{"compound": "MgHf4SnC2", "space_group": "P-6m2", "method": "r2SCAN", "colour CIELAB (L*)": 76, "colour CIELAB (a*)": 5, "colour CIELAB (b*)": 8, "colour CIELAB (C*)": 10}
{"compound": "Y2Ni4Ge3Si", "space_group": "P-4m2", "method": "r2SCAN", "colour CIELAB (L*)": 72, "colour CIELAB (a*)": 6, "colour CIELAB (b*)": 3, "colour CIELAB (C*)": 7}
{"compound": "In4AuIrY2", "space_group": "Amm2", "method": "r2SCAN", "colour CIELAB (L*)": 78, "colour CIELAB (a*)": 2, "colour CIELAB (b*)": 3, "colour CIELAB (C*)": 3}
{"compound": "PdIr8", "space_group": "I4/mmm", "method": "r2SCAN", "colour CIELAB (L*)": 90, "colour CIELAB (a*)": 1, "colour CIELAB (b*)": 1, "colour CIELAB (C*)": 1}
{"compound": "Ga3In2Mg8", "space_group": "Cmmm", "method": "r2SCAN", "colour CIELAB (L*)": 86, "colour CIELAB (a*)": 1, "colour CIELAB (b*)": -3, "colour CIELAB (C*)": 3}
{"compound": "Au2Mg3Y", "space_group": "Pmc2_1", "method": "r2SCAN", "colour CIELAB (L*)": 86, "colour CIELAB (a*)": -1, "colour CIELAB (b*)": 1, "colour CIELAB (C*)": 1}
{"compound": "U2KSe6", "space_group": "Immm", "method": "r²SCAN+rVV10", "colour CIELAB (L*)": 65, "colour CIELAB (a*)": 1, "colour CIELAB (b*)": 2, "colour CIELAB (C*)": 2}
{"compound": "Ba4Ir3Ag", "space_group": "Pm", "method": "r2SCAN", "colour CIELAB (L*)": 73, "colour CIELAB (a*)": -1, "colour CIELAB (b*)": -2, "colour CIELAB (C*)": 2}
{"compound": "Ru3MoNb4", "space_group": "Pmmm", "method": "r2SCAN", "colour CIELAB (L*)": 83, "colour CIELAB (a*)": -1, "colour CIELAB (b*)": 1, "colour CIELAB (C*)": 1}
{"compound": "Hf4CN", "space_group": "Imma", "method": "r2SCAN", "colour CIELAB (L*)": 75, "colour CIELAB (a*)": -1, "colour CIELAB (b*)": 0.00, "colour CIELAB (C*)": 1}
{"compound": "Al3AgY2", "space_group": "Fmmm", "method": "r2SCAN", "colour CIELAB (L*)": 72, "colour CIELAB (a*)": 6, "colour CIELAB (b*)": 1, "colour CIELAB (C*)": 7}
{"compound": "GaCu2Pd8", "space_group": "C2/m", "method": "r2SCAN", "colour CIELAB (L*)": 83, "colour CIELAB (a*)": 1, "colour CIELAB (b*)": 4, "colour CIELAB (C*)": 4}